We ran r2SCAN+rVV10 on the ML SnSe2/Bi(0001) interface and found that its unrelaxed interfacial cleavage energy is 0.353 J m-2, its interface distance d is 3.11 angstrom, its work function Φ of the contact is 4.05 eV and its vacuum level (VL) shift due to the added sheet is 1.10 eV. When the ML SnS2/Tl(0001) interface is calculated with r2SCAN+rVV10, the unrelaxed interfacial cleavage energy is 0.620 J m-2, the interface distance d is 2.787 angstrom, the work function Φ of the contact is 3.672 eV and the vacuum level (VL) shift due to the added sheet is 1.421 eV. We ran r2SCAN+rVV10 on monolayer SnSe2 on Rh(111) (remark: the sheet didn't stay whole) and found that its unrelaxed interfacial cleavage energy is 5.02 J m-2, its interface distance d is 1.87 angstrom, its work function Φ of the contact is 5.26 eV and its vacuum level (VL) shift due to the added sheet is -0.160 eV. When monolayer MoSSe (S side down) on IrTe2 is calculated with r2SCAN+rVV10, the unrelaxed interfacial cleavage energy is 0.329 J m-2, the interface distance d is 3.29 angstrom, the work function Φ of the contact is 5.12 eV and the vacuum level (VL) shift due to the added sheet is -0.851 eV. We ran r2SCAN+rVV10 on the ML MoSi2N4/Pb(100) interface and found that its unrelaxed interfacial cleavage energy is 0.291 J m-2, its interface distance d is 3.556 angstrom, its work function Φ of the contact is 3.923 eV and its vacuum level (VL) shift due to the added sheet is -0.252 eV. We ran r2SCAN+rVV10 on monolayer HfS2 on Sc(0001) and found that its unrelaxed interfacial cleavage energy is 2.527 J m-2, its interface distance d is 1.989 angstrom, its work function Φ of the contact is 3.617 eV and its vacuum level (VL) shift due to the added sheet is 1.485 eV. We ran r2SCAN+rVV10 on monolayer GaSe on WSi2(110) and found that its unrelaxed interfacial cleavage energy is 0.627 J m-2, its interface distance d is 2.86 angstrom, its work function Φ of the contact is 4.31 eV and its vacuum level (VL) shift due to the added sheet is -0.284 eV. When monolayer antimonene on Mo(110) is calculated with r2SCAN+rVV10, the unrelaxed interfacial cleavage energy is 1.79 J m-2, the interface distance d is 2.52 angstrom, the work function Φ of the contact is 4.63 eV and the vacuum level (VL) shift due to the added sheet is -0.288 eV. We ran r2SCAN+rVV10 on the ML GeS/Cu(111) interface and found that its unrelaxed interfacial cleavage energy is 1.08 J m-2, its interface distance d is 2.30 angstrom, its work function Φ of the contact is 4.97 eV and its vacuum level (VL) shift due to the added sheet is -0.590 eV. We ran r2SCAN+rVV10 on the ML PdSe2/Ag(111) interface and found that its unrelaxed interfacial cleavage energy is 0.927 J m-2, its interface distance d is 2.402 angstrom, its work function Φ of the contact is 4.553 eV and its vacuum level (VL) shift due to the added sheet is 0.127 eV.